First-principles data

When VCuCsF6 (C2/c, monoclinic) is calculated with r2SCAN+U, the density is 4.27 g cm⁻³ and the energy relative to the most stable decomposition products is -15 meV/atom.
We ran DFT-LDA on AgCdI3 (Cc) and found that its density is 5.74 g cm⁻³.
When Bi2Ca2TeCl5 (P-3m1, trigonal) is calculated with r2SCAN+rVV10, the density is 4.41 g cm⁻³, the energy relative to the most stable decomposition products is 37 meV/atom and the E_coh per atom is 3.72 eV/atom.
We ran GGA-PBEsol on TaCsS3 (P212121, orthorhombic) and found that its density is 5.01 g cm⁻³.
We ran r2SCAN meta-GGA on Si2O3F2 (Fdd2, orthorhombic) and found that its density is 2.25 g cm⁻³, its energy relative to the most stable decomposition products is 11 meV/atom and its E_coh per atom is 5.95 eV/atom.
When IrVGe (Pnma, orthorhombic) is calculated with r2SCAN meta-GGA, the density is 11.72 g cm⁻³, the E_coh per atom is 5.70 eV/atom and the density of states at the Fermi level is 0.09 per eV per atom.
We ran r2SCAN meta-GGA on AlKF4 (P4/mbm, tetragonal) and found that its density is 3.03 g cm⁻³, its energy relative to the most stable decomposition products is -4 meV/atom and its E_coh per atom is 4.97 eV/atom.
We ran r2SCAN meta-GGA on Mn4Cu3AcO12 (Im-3, cubic) and found that its density is 6.97 g cm⁻³, its energy relative to the most stable decomposition products is 15 meV/atom, its E_coh per atom is 4.99 eV/atom and its density of states at the Fermi level is 0.20 per eV per atom.